Simulation summary

We ran DFT (PBEsol) on Cl6 Mg1 V1 in R-3 and found that its unit-cell volume (hexagonal axes) is 510.3 Å³ and its number of formula units Z is 3.
We ran r2SCAN meta-GGA on Ca1 In2 Pd1 Pt1 in P4/nmm and found that its unit-cell volume is 220.2 Å³ and its number of formula units Z is 2.
We ran DFT (PBEsol) on Mg3Ca in I4/mmm and found that its unit-cell volume is 422.2 Å³ and its number of atoms in the cell is 16.
When antiperovskite Sr3NSb in Pm-3m is calculated with AM05, the unit-cell volume (5 atoms) is 137.2 Å³ and the volume per atom is 27.43 Å³.